{"compound": "BaLaSe2", "space_group": "R-3m, rhombohedral", "method": "r2SCAN+rVV10", "absorption of a small sphere in water (400 to 700 nm) [μm²/μm³]": 8.3, "absorption of a small sphere in water (700 to 1350 nm) [μm²/μm³]": 30}
{"compound": "La2Pt4AuGe3", "space_group": "P-4m2", "method": "DFT (r2SCAN)", "absorption of a small sphere in water (400 to 700 nm) [μm²/μm³]": 19, "absorption of a small sphere in water (700 to 1350 nm) [μm²/μm³]": 6.6}
{"compound": "Sc2RuPdGa4", "space_group": "Amm2, orthorhombic", "method": "DFT (r2SCAN)", "absorption of a small sphere in water (400 to 700 nm) [μm²/μm³]": 16, "absorption of a small sphere in water (700 to 1350 nm) [μm²/μm³]": 6.2}
{"compound": "Ca4CuAgN2", "space_group": "Amm2, orthorhombic", "method": "DFT (r2SCAN)", "absorption of a small sphere in water (400 to 700 nm) [μm²/μm³]": 27, "absorption of a small sphere in water (700 to 1350 nm) [μm²/μm³]": 6.7}
{"compound": "Y4RhAl", "space_group": "F-43m", "method": "DFT (r2SCAN)", "absorption of a small sphere in water (400 to 700 nm) [μm²/μm³]": 16, "absorption of a small sphere in water (700 to 1350 nm) [μm²/μm³]": 6.0}
{"compound": "Ta8Nb2Au", "space_group": "C2/m, monoclinic", "method": "DFT (r2SCAN)", "absorption of a small sphere in water (400 to 700 nm) [μm²/μm³]": 15, "absorption of a small sphere in water (700 to 1350 nm) [μm²/μm³]": 3.7}
{"compound": "Ba6AsSe2Cl3", "space_group": "C2/m", "method": "r2SCAN+rVV10", "absorption of a small sphere in water (400 to 700 nm) [μm²/μm³]": 6.6, "absorption of a small sphere in water (700 to 1350 nm) [μm²/μm³]": 29}
{"compound": "TaBe2", "space_group": "Fd-3m", "method": "DFT (r2SCAN)", "absorption of a small sphere in water (400 to 700 nm) [μm²/μm³]": 16, "absorption of a small sphere in water (700 to 1350 nm) [μm²/μm³]": 3.8}
{"compound": "Pd2TiSi", "space_group": "Cmcm, orthorhombic", "method": "DFT (r2SCAN)", "absorption of a small sphere in water (400 to 700 nm) [μm²/μm³]": 14, "absorption of a small sphere in water (700 to 1350 nm) [μm²/μm³]": 3.8}
{"compound": "LaNi2Ga2", "space_group": "P4/nmm, tetragonal", "method": "DFT (r2SCAN)", "absorption of a small sphere in water (400 to 700 nm) [μm²/μm³]": 21, "absorption of a small sphere in water (700 to 1350 nm) [μm²/μm³]": 5.6}
{"compound": "Ti2Ga2Al", "space_group": "Cmc21, orthorhombic", "method": "DFT (r2SCAN)", "absorption of a small sphere in water (400 to 700 nm) [μm²/μm³]": 15, "absorption of a small sphere in water (700 to 1350 nm) [μm²/μm³]": 5.1}
{"compound": "Ca3Si", "space_group": "Pnma", "method": "DFT (r2SCAN)", "absorption of a small sphere in water (400 to 700 nm) [μm²/μm³]": 26, "absorption of a small sphere in water (700 to 1350 nm) [μm²/μm³]": 4.9}
{"compound": "Sc3Bi", "space_group": "I4/mmm, tetragonal", "method": "DFT (r2SCAN)", "absorption of a small sphere in water (400 to 700 nm) [μm²/μm³]": 16, "absorption of a small sphere in water (700 to 1350 nm) [μm²/μm³]": 6.8}
{"compound": "La6FeBi2", "space_group": "Fm-3m, cubic", "method": "r2SCAN+rVV10", "absorption of a small sphere in water (400 to 700 nm) [μm²/μm³]": 14, "absorption of a small sphere in water (700 to 1350 nm) [μm²/μm³]": 7.0}
{"compound": "Zr3Pd4Zn4", "space_group": "Immm, orthorhombic", "method": "DFT (r2SCAN)", "absorption of a small sphere in water (400 to 700 nm) [μm²/μm³]": 18, "absorption of a small sphere in water (700 to 1350 nm) [μm²/μm³]": 4.7}
{"compound": "Y2CrZnAs2O2", "space_group": "P-4m2, tetragonal", "method": "DFT (r2SCAN)", "absorption of a small sphere in water (400 to 700 nm) [μm²/μm³]": 3.5, "absorption of a small sphere in water (700 to 1350 nm) [μm²/μm³]": 5.7}
{"compound": "Sc5RuGa2", "space_group": "Pbam, orthorhombic", "method": "DFT (r2SCAN)", "absorption of a small sphere in water (400 to 700 nm) [μm²/μm³]": 16, "absorption of a small sphere in water (700 to 1350 nm) [μm²/μm³]": 4.7}
{"compound": "Y2MgZn4Ga3", "space_group": "P-4m2, tetragonal", "method": "DFT (r2SCAN)", "absorption of a small sphere in water (400 to 700 nm) [μm²/μm³]": 13, "absorption of a small sphere in water (700 to 1350 nm) [μm²/μm³]": 5.8}
{"compound": "FeRh4ZnAl2", "space_group": "P4/mmm, tetragonal", "method": "DFT (r2SCAN)", "absorption of a small sphere in water (400 to 700 nm) [μm²/μm³]": 12, "absorption of a small sphere in water (700 to 1350 nm) [μm²/μm³]": 4.9}
{"compound": "Cs(NH3)2Te", "space_group": "C2/c, monoclinic", "method": "r2SCAN+rVV10", "absorption of a small sphere in water (400 to 700 nm) [μm²/μm³]": 1.8, "absorption of a small sphere in water (700 to 1350 nm) [μm²/μm³]": 15}
{"compound": "Nd6Pd13Zn4", "space_group": "Im-3m", "method": "DFT (r2SCAN)", "absorption of a small sphere in water (400 to 700 nm) [μm²/μm³]": 17, "absorption of a small sphere in water (700 to 1350 nm) [μm²/μm³]": 5.0}
{"compound": "Y2Pt6Ge", "space_group": "P-3m1, trigonal", "method": "DFT (r2SCAN)", "absorption of a small sphere in water (400 to 700 nm) [μm²/μm³]": 14, "absorption of a small sphere in water (700 to 1350 nm) [μm²/μm³]": 5.0}
{"compound": "Sr5Pt2Ag", "space_group": "I4/mcm, tetragonal", "method": "DFT (r2SCAN)", "absorption of a small sphere in water (400 to 700 nm) [μm²/μm³]": 36, "absorption of a small sphere in water (700 to 1350 nm) [μm²/μm³]": 7.5}
{"compound": "SrPd6Ga12", "space_group": "R-3m, rhombohedral", "method": "DFT (r2SCAN)", "absorption of a small sphere in water (400 to 700 nm) [μm²/μm³]": 12, "absorption of a small sphere in water (700 to 1350 nm) [μm²/μm³]": 3.7}